SrPd2GeP [I4mm, no. 107] by PBEsol+DMFT -> Sommerfeld coefficient 4.295 mJ/(mol K²)
Mo4HfSiN2 [P-6m2, no. 187] by PBEsol+DMFT -> Sommerfeld coefficient 17.552 mJ/(mol K²)
VGe2 [I4/mmm, no. 139] by PBEsol+DMFT -> Sommerfeld coefficient 3.621 mJ/(mol K²)
PtNi4Al5 [P4/m, no. 83], -2% (001) biaxial strain by PBEsol+DMFT -> Sommerfeld coefficient 9.42 mJ/(mol K²)
AlNi2In [P6_3/mmc, no. 194] by PBEsol+DMFT -> Sommerfeld coefficient 4.788 mJ/(mol K²)
Fe4ZnGa(100) surface [C2/m, no. 12], slab thickness = 7.0 Å by PBEsol+DMFT -> Sommerfeld coefficient 57.420 mJ/(mol K²)
Ru3Co2Ni2 [R-3m, no. 166] by PBEsol+DMFT -> Sommerfeld coefficient 41.244 mJ/(mol K²)
Ca2Ru2GaSi [P4mm, no. 99] by PBEsol+DMFT -> Sommerfeld coefficient 8.082 mJ/(mol K²)
FeRu3 [I4/mmm, no. 139] by PBEsol+DMFT (remark: not the ground state) -> Sommerfeld coefficient 22.568 mJ/(mol K²)
Zr4FeNiAs2 [Pm, no. 6] by PBEsol+DMFT -> Sommerfeld coefficient 16.784 mJ/(mol K²)
Ta3Mo(010) surface [P2_1/m, no. 11], slab thickness = 6.9 Å by PBEsol+DMFT -> Sommerfeld coefficient 10.692 mJ/(mol K²)
ScTiIr [Pnma], (001) surface, 7.7 Å film by PBEsol+DMFT -> Sommerfeld coefficient 13.602 mJ/(mol K²)
IrRhCoCu [P3m1, no. 156] by PBEsol+DMFT -> Sommerfeld coefficient 43.92 mJ/(mol K²)
hexagonal Cr2N, 8 GPa by PBEsol+DMFT -> Sommerfeld coefficient 11.790 mJ/(mol K²)
ScNb2O6 [P2_1, no. 4] by PBEsol+DMFT -> Sommerfeld coefficient 11.682 mJ/(mol K²)
Co2Pt3Ni2 [R3m] by PBEsol+DMFT -> Sommerfeld coefficient 132.16 mJ/(mol K²)
V2Cr2GaSnC2 [P3m1, no. 156], (1,1) superlattice by PBEsol+DMFT -> Sommerfeld coefficient 18.904 mJ/(mol K²)
AuNiO2 [R-3m, no. 166] by PBEsol+DMFT -> Sommerfeld coefficient 28.412 mJ/(mol K²)
HfTi3Mn3Ir [Pmmm, no. 47] by PBEsol+DMFT -> Sommerfeld coefficient 22.184 mJ/(mol K²)
TaNbS4 [Pm] by PBEsol+DMFT -> Sommerfeld coefficient 10.824 mJ/(mol K²)
SrMn2N3 [Cmcm, no. 63], -2.25% (010) biaxial strain by PBEsol+DMFT -> Sommerfeld coefficient 19.788 mJ/(mol K²)
NiGaSn [F-43m, no. 216] by PBEsol+DMFT -> Sommerfeld coefficient 2.523 mJ/(mol K²)
GdPd3B [Pm-3m, no. 221] by PBEsol+DMFT -> Sommerfeld coefficient 6.480 mJ/(mol K²)
La3Co2Ga3 [C2/m, no. 12] by PBEsol+DMFT -> Sommerfeld coefficient 11.952 mJ/(mol K²)